We ran r2SCAN on SrI2O6 (space group P-1, #2) and found that its unit cell volume is 580.7 Å³ and its number of formula units Z is 4.

We ran r2SCAN on rhombohedral pyrochlore Zn2La3Sb3O14 and found that its volume of the unit cell (hexagonal axes, 66 atoms) is 866.6 Å³.